Simulation summary

According to DFT (r2SCAN), KGe$_{3}$N$_{3}$ in P2$_{1}$/c has a volume of the conventional unit cell of 439.3 Å³ and a number of formula units Z of 4. At the r²SCAN+D3(BJ) level, W$_{3}$TiS$_{4}$Se$_{4}$ in P3m1 shows a volume of the unit cell of 234.1 Å³, a number of formula units Z of 1 and a volume per atom of 19.51 Å³. At the DFT (r2SCAN) level, InZnZr in P6$_{3}$/mmc shows a unit cell volume (Z = 2) of 116.7 Å³. According to DFT (r2SCAN), MgCa$_{3}$Ge$_{6}$ in Pm has a unit cell volume of 265.3 Å³ and a number of atoms in the cell of 10. According to DFT (r2SCAN), Ag in Fm-3m has a unit-cell volume of 69.46 Å³ and a number of atoms in the cell of 4. At the hybrid DFT (HSE06) level, Au3AgBi2In2 in Pmmm shows a unit cell volume of 179.1 Å³ and a number of formula units Z of 1. According to SevenNet-0 (machine-learned potential), HfBaO$_{2}$S in P4/mmm has a cell volume of 91.04 Å³, a number of atoms in the cell of 5 and a volume per atom of 18.21 Å³. At the DFT (PBE) level, Nb$_{2}$CaPbO$_{6}$ in P4/mmm shows a volume of the unit cell (10 atoms) of 133.6 Å³ and a volume per atom of 13.36 Å³. At the r²SCAN+rVV10 level, Th$_{3}$As$_{4}$ in I$\bar{4}$3d shows a cell volume of 698.3 Å³ and a number of atoms in the cell of 28. According to DFT (LDA), Ca$_{4}$TeSe$_{3}$ in Pm$\bar{3}$m has a unit cell volume (8 atoms) of 208.8 Å³. At the SevenNet-l3i5 (machine-learned potential) level, Al$_{3}$Cd$_{3}$Sb$_{3}$SO$_{2}$ in Cm shows a volume of the unit cell of 583.8 Å³ and a number of formula units Z of 2. At the PW91 level, face-centered cubic Cd shows a conventional cell volume (4 atoms) of 90.29 Å³ and a volume per atom of 22.57 Å³. According to r²SCAN+D3(BJ)-ATM, Al$_{3}$B$_{5}$N$_{5}$P$_{3}$ in Cm has a unit cell volume of 348.4 Å³ and a number of atoms in the cell of 32. At the revTPSS level, Cs2KMnF6 in Fm-3m shows a cell volume V of 758.8 Å³ and a number of atoms in the cell of 40. According to DFT (r2SCAN), CdMgB$_{2}$O$_{5}$ in Pc has a cell volume (18 atoms) of 185.6 Å³ and a volume per atom of 10.31 Å³. According to vdW-DF-cx, CrSr$_{3}$N$_{3}$ in P6$_{3}$/m has a conventional cell volume of 266.6 Å³ and a number of atoms in the cell of 14. According to DFT (PBEsol), Ir$_{2}$Ru$_{4}$NbTa in I4/mmm has a unit cell volume (16 atoms) of 230.3 Å³ and a volume per atom of 14.40 Å³. According to DFT (LDA), Na2CdGeS4 in I-4 has a conventional cell volume (16 atoms) of 375.2 Å³ and a volume per atom of 23.45 Å³. At the DFT (PBEsol) level, Al$_{4}$SrBaGe$_{4}$ in Cmmm shows a unit-cell volume of 441.1 Å³ and a number of formula units Z of 2. At the DFT (r2SCAN) level, EuRh3B2H2 in Cmmm shows a conventional cell volume of 174.4 Å³, a number of formula units Z of 2 and a volume per atom of 10.90 Å³. At the DFT (r2SCAN) level, ZnB4Ge in Pmmm shows a cell volume V (Z = 1) of 57.98 Å³ and a volume per atom of 9.664 Å³. At the OFR2 level, LuSi in Cmcm shows a unit-cell volume (8 atoms) of 156.1 Å³. At the r²SCAN+rVV10 level, OsAcN$_{3}$ in Pm$\bar{3}$m shows a unit cell volume (5 atoms) of 62.35 Å³. At the r²SCAN+rVV10 level, Tl$_{8}$KSbTe$_{6}$ in I4/m shows a conventional cell volume of 1048 Å³ and a number of formula units Z of 2.